Calculated properties

Co6WTi (space group P-6m2, #187)
functional: EAM (force field)
second-order elastic constant C11: 149.2 GPa
second-order elastic constant C12: 274.3 GPa
second-order elastic constant C13: 112.0 GPa
second-order elastic constant C33: 303.9 GPa
second-order elastic constant C44: 41.34 GPa

ordered Mo0.5W0.5Al3 (space group P4/mmm, #123)
functional: SevenNet-l3i5 (machine-learned potential)
remark: doubtful: the cell is unstable against strain in DFT
second-order elastic constant C11: 179.2 GPa
second-order elastic constant C12: 179.0 GPa
second-order elastic constant C13: 107.4 GPa
second-order elastic constant C33: 188.0 GPa
second-order elastic constant C44: 59.22 GPa

ordered Mg0.5Zn0.5Se (space group R-3m, #166)
functional: PW91
second-order elastic constant C11: 104.7 GPa
second-order elastic constant C12: 55.91 GPa
second-order elastic constant C13: 37.10 GPa
second-order elastic constant C33: 123.5 GPa
second-order elastic constant C44: 13.40 GPa

Sn2Cu3Ag3 (space group R-3m, #166)
functional: MACE-MPA-0 (machine-learned potential)
second-order elastic constant C11: 113.9 GPa
second-order elastic constant C12: 85.64 GPa
second-order elastic constant C13: 53.80 GPa
second-order elastic constant C33: 124.7 GPa
second-order elastic constant C44: 7.18 GPa

TiGe3 (space group I4/mmm, #139)
functional: r2SCAN meta-GGA
remark: doubtful: the cell is unstable against strain in DFT
second-order elastic constant C11: 128.4 GPa
second-order elastic constant C12: 128.0 GPa
second-order elastic constant C13: 59.65 GPa
second-order elastic constant C33: 116.2 GPa
second-order elastic constant C44: -23.17 GPa

Al2PtRh (space group P4/mmm, #123)
functional: PET-OMAD-S (machine-learned potential)
second-order elastic constant C11: 185.6 GPa
second-order elastic constant C12: 223.3 GPa
second-order elastic constant C13: 148.1 GPa
second-order elastic constant C33: 313.9 GPa
second-order elastic constant C44: 97.46 GPa

TaMo2C2N (space group P-3m1, #164)
functional: SevenNet-l3i5 (machine-learned potential)
second-order elastic constant C11: 375.9 GPa
second-order elastic constant C12: 229.6 GPa
second-order elastic constant C13: 250.5 GPa
second-order elastic constant C33: 368.7 GPa
second-order elastic constant C44: 0.25 GPa

CsCl-type LaIn (space group Pm-3m)
functional: PET-OMAD-S (machine-learned potential)
second-order elastic constant C11: 37.70 GPa
second-order elastic constant C12: 56.83 GPa
second-order elastic constant C44: 28.60 GPa